Simulation summary

With DFT-r2SCAN, we obtain for IrTc (space group P-6m2) a formation energy per atom of -0.23 eV per atom.
Calculations on Mo2AlGe3 (space group C2) with DFT-r2SCAN yield a formation energy per atom of -0.14 eV per atom.
Calculations on hydrazine borane (BH7N2) with r2SCAN+rVV10 yield a formation energy per atom of -0.18 eV per atom.
Calculations on CsKHgPb (space group Ama2) with DFT-PBEsol yield a formation energy per atom of -0.22 eV per atom.